DFT results

Compound, Case, Functional, Remark, Result
O60Ga40 glass, "Cu_{i} defect, site-averaged", HSE06 hybrid DFT, this method failed its lab check; a learned potential made the glass; only 3 of 6 sites gave a value, U_eff (q = +2) 2.34 eV
O66.67Si33.33 glass, "N_{O} defect, site-averaged", HSE06 hybrid DFT, this method failed its lab check; a learned potential made the glass; HSE06 spreads holes too much in silica, U_eff (q = 0) 2.64 eV
Al42.86O42.86N14.29 glass, "Ge_{Al} defect, site-averaged", HSE06 hybrid DFT, this method failed its lab check in oxides; a learned potential made the glass, U_eff (q = 0) -1.04 eV
amorphous HfSiO4, "S on Hf's site, mean over sites", HSE06 hybrid DFT, this method failed its lab check; a learned potential made the glass, U_eff (q = +1) -2.54 eV; U_eff (q = 0) 3.17 eV
amorphous Al2O3, "Ni on Al's site, mean over sites", HSE06 hybrid DFT, this method failed its lab check; a learned potential made the glass, U_eff (q = -1) 3.70 eV
Si40N40O20 glass, "Mn_{Si} defect, site-averaged", HSE06 hybrid DFT, this method failed its lab check in oxides; a learned potential made the glass; only 3 of 6 sites gave a value, U_eff (q = 0) 1.37 eV
O62.5Al25Hf12.5 glass, "holes trapped by the film itself, site-averaged", HSE06 hybrid DFT, this method failed its lab check; a learned potential made the glass, U_eff (q = +1) -0.06 eV
amorphous Si3N4, "interstitial Ru, mean over sites", HSE06 hybrid DFT, this method failed its lab check in oxides; a learned potential made the glass, U_eff (q = +2) 1.30 eV; U_eff (q = +1) 0.89 eV